DFT results

compound, method, volume of the unit cell (Z = 4) [Å³]
aragonite-type CEuO3, DFT-r2SCAN, 256.4